Calculated properties

[r2SCAN+rVV10] Tl2SnCl5F [I4mm]: electron mass (in the ab plane) = 0.50 m_e, electron mass (along c) = 0.59 m_e
[DFT-r2SCAN] PrPtIn [P6̄2m]: density = 10.65 g/cm³, energy above competing phases = -69 meV/atom, states at Fermi level = 0.81 per eV per atom